Simulation summary

| formula | symmetry | case | functional | remark | result |
|---|---|---|---|---|---|
| P-3m1 ZrTe2(0001) on P-3m1 La2O3(0001) | - | - | r2SCAN+rVV10 | this method failed a lab check: work of separation | ideal work of separation (W_sep) 0.43 J/m² |
| Sr2AuZn | R3m | - | HSEsol | - | near-Fermi-level density of states (DOS, window half-width ≈ 0.2 eV) 0.610 states/eV per atom; average vF 5.780 10⁵ m/s |
| monoclinic U3Ni2P4 | C2/m, no. 12 | - | DFT (r2SCAN) | - | calculated Eg (with SOC) 0.00 eV |
| monoclinic Mg2CuGa6 | C2/m, no. 12 | - | DFT (r2SCAN) | - | 44 component of the elastic stiffness tensor in Voigt notation 10.7 GPa; 55 component of the elastic stiffness tensor in Voigt notation 9.9 GPa; 66 component of the elastic stiffness tensor in Voigt notation 10.8 GPa; 15 component of the elastic stiffness tensor in Voigt notation 5.7 GPa; 25 component of the elastic stiffness tensor in Voigt notation -6.8 GPa; 35 component of the elastic stiffness tensor in Voigt notation -0.5 GPa |
| pyrochlore gadolinium stannate | - | - | r2SCAN shifted to the HSE06 gap | - | long-wavelength refractive index 1.98; electronic part of the relative permittivity (εel) 3.92; refractive index at 589 nm 2.01; constringence 40; threshold energy for direct absorption of 1 per micrometer 5.06 eV; calculated absorption onset relative to the band gap 0.53 eV |
| tetragonal LaIn | P4/mmm, no. 123 | - | DFT (r2SCAN) | - | La 5d projected DOS at the Fermi level (states/eV per La atom) 0.80; La 4f projected DOS at the Fermi level (states/eV per La atom) 0.070; In 5s projected DOS at the Fermi level (states/eV per In atom) 0.036; In 5p projected DOS at the Fermi level (states/eV per In atom) 0.27 |
| cubic MnCu3 | Pm-3m, no. 221 | - | DFT (r2SCAN) | - | density 8.23 g/cm3; decomposition energy ΔEd (compound minus competing phases) 51 meV atom⁻¹; crystal binding energy relative to isolated atoms 3.72 eV per atom; density of states at the Fermi energy 0.45 per eV per atom |
| triclinic ZrTiTe3 | P-1, no. 2 | - | AM05 | - | near-Fermi-level density of states (DOS, window half-width ≈ 0.4 eV) 0.717 states/eV per atom |
| monoclinic Cu2ZnSiSeS3 | Cm, no. 8 | - | DFT (r2SCAN) | signs depend on the cell's orientation | linear electrooptic coefficient r51 (ionic term) -0.52 pm/V; linear electrooptic coefficient r42 (ionic term) 0.72 pm/V; linear electrooptic coefficient r13 (ionic term) -0.16 pm/V; linear electrooptic coefficient r23 (ionic term) 0.15 pm/V; linear electrooptic coefficient r33 (ionic term) 0.08 pm/V; linear electrooptic coefficient r53 (ionic term) -0.06 pm/V |
| tetragonal RbKLi2Se2 | P4mm, no. 99 | ε_biax = +3% in the (110) plane | DFT (PBEsol) | - | lowest q = 0 optical phonon frequency ν_opt (minus sign if imaginary) 68.13 cm⁻¹; average ε∞ 4.134; isotropically averaged refractive index n(λ → ∞) 2.033 |
| Ho2OCl3 | C2/m | - | hybrid DFT (HSE06) | 4f levels left out | calculated smallest direct band-gap energy Eg,dir 1.84 eV |
| bixbyite In2O3 | Ia-3 | F on O's site next to Sn on In's site | hybrid DFT (HSE06) | - | μ_spin(q = +2) 0 μ_B |
| monoclinic KNa2ZrF8 | P2/m, no. 10 | - | r2SCAN shifted to the HSE06 gap | - | refractive index n for 589 nm light polarised at 6° to the c axis 1.39; refractive index nb at 589 nm 1.40; index of refraction at 589 nm approximately perpendicular to the bc-plane 1.58 |
| Nb2PdTe4 | C2/m | - | DFT (r2SCAN) | - | shortest Nb–Te distance 2.75 Å; shortest Pd–Te distance 2.75 Å |
| orthorhombic Rb2GaAlSe4 | Fddd, no. 70 | - | r2SCAN + SOC | - | VB spin splitting 0.00 meV; VB spin-splitting coefficient α 0.00 eV Å; magnitude of the conduction-band spin splitting 0.00 meV; conduction-band spin-splitting constant α 0.00 eV Å |
| monoclinic RbNbS6 | Cc, no. 9 | - | r2SCAN+rVV10 | - | effective hole mass along a direction 15° from the a axis 3.2 mₑ; effective mass of holes at 15° to the ab-plane normal 4.4 mₑ; hole effective mass along b 36 mₑ |
| rhombohedral Ca3Cu2Zn7 | R-3m, no. 166 | - | DFT (r2SCAN) | - | mean Bader charge on calcium atoms 1.32 e; mean Bader charge on copper atoms -0.39 e; mean Bader charge on zinc atoms -0.46 e |
| orthorhombic NbB(010)/zinc-blende BN(100) contact | - | - | r2SCAN+rVV10 with HSE06 band edges | this method failed a lab check: a barrier's change between two metals on one substrate | Ec − EF at the interface 2.56 eV; EF − Ev at the interface 3.23 eV |
| Na2Mn(CO3)2 | R-3 | - | r2SCAN+U | - | Curie–Weiss temperature -33 K |
| Sr6RhGa2 | P-62m | - | DFT (r2SCAN) | - | formation energy per atom -0.3 eV per atom |
| orthorhombic Ta2MnVPt4 | Cmmm, no. 65 | - | PBEsol+DMFT | - | long-time d-shell moment in the paramagnet (maximum over sites) 2.987 μ_B; largest unscreened (instantaneous) d-shell local moment 3.280 μ_B |
| ferroelectric PbBi2Ta2O9 | - | - | hybrid DFT (HSE06) | - | calculated smallest direct band-gap energy Eg,dir 4.00 eV |
| Heusler NbCo2Al | Fm-3m, no. 225 | - | vdW-DF2 | - | V/N 14 Å^3/atom |
| Fe6Ge2B | P-62m | - | DFT (r2SCAN) | - | CIELAB lightness L* 81; a* coordinate in CIELAB color space -2; yellowness (b*) 5; C* (CIELAB color) 5 |